Simulation summary

| crystal | symmetry | case | method | average distance d_avg from Ba to the 16 nearest atoms [Å] | average distance d_avg from Sr to the 16 nearest atoms [Å] |
|---|---|---|---|---|---|
| BaSrCu6Si2 | P21/m | 2 + 2 superlattice | DFT-r2SCAN | 3.344 | 3.221 |